Q: What does r²SCAN give for spinel magnesium indium oxide?
A: The volume of the conventional unit cell (Z = 8) is 715.1 Å³.

Q: What does r2SCAN+rVV10 give for ThCu2 in P6/mmm, hexagonal?
A: The volume of the conventional unit cell (Z = 1) is 56.73 Å³.